Compound & Space group & Case & Method & Result \\
\hline
NdCrS3 & Pnma & at 600 K & r²SCAN & median heat-carrier speed in the least thermally conductive direction 2.1 km s⁻¹; median phonon scattering time for heat-carrying modes in the direction of poorest heat conduction 6.9 ps \\
Sr2Au3ZnAl4 & P-4m2 & - & r²SCAN & computed band gap with SOC 0.00 eV \\